DFT results

Compound  Symmetry  System  observed  Functional  Remark  Result
Ag₂Sn₃Sr₂  C2/m  -  -  r2SCAN  -  Im ε_inter at ħω = 3 eV 10; Im ε_inter at ħω = 5 eV 5.1
bcc Ba  -  -  shear modulus = 4.86 GPa (A2, 298 K), Young's modulus = 12.65 GPa (polycrystal, 298 K), Poisson's ratio = 0.276 (bcc (A2)), C11 = 12.6 GPa (single crystal), C12 = 8 GPa (single crystal)  revPBE+D3  -  isotropic shear modulus 6.08 GPa; isotropic Young's modulus 14.7 GPa; Poisson coefficient ν in the isotropic approximation 0.211; elastic tensor component C11 11.9 GPa; elastic tensor component C12 6.8 GPa; elastic tensor component C13 6.8 GPa
H₂S₂SeTh₂  -  Ce incorporated on the Th sublattice in a sheet, 12.5% Ce  -  HSE06  doubtful  E_vac − E_CBM 5.47 eV
N₂O₃Zr₈  C2/m  -  -  r2SCAN  -  bulk modulus 183 GPa
Al₅Co₆Mn  Cmmm  (001) face, terminated by a half layer of Al, with 3 Co beneath  -  r2SCAN  -  E_surf 2.82 J m-2
hcp Au  P6₃/mmc  -0.5% uniaxial strain along [11-20]  unstrained Au (fc cubic, Fm-3m): density = 19.3 g/cm³ (293 K)  r2SCAN  -  mass density 18.65 g/cm^3; mean NN distance 2.871 Å; smallest first-neighbour distance of gold 2.871 Å; longest Au bond length in the first coordination shell 2.953 Å
CSiZr₃  Cmcm  As incorporated on the Si sublattice, 16.7% As  -  vdW-DF  -  DOS within ~0.4 eV of EF 0.610 states/eV per atom
Fe₃Mn  I4/mmm  -  -  r2SCAN  metallic, and in good metals electrons carry most of the heat  bulk-to-shear modulus ratio 2.08; longitudinal sound velocity 5.69 km s⁻¹; transverse sound velocity 3.08 km s⁻¹; average sound velocity 3.43 km s⁻¹; ΘD 439 K; minimum lattice thermal conductivity 1.2 W m⁻¹ K⁻¹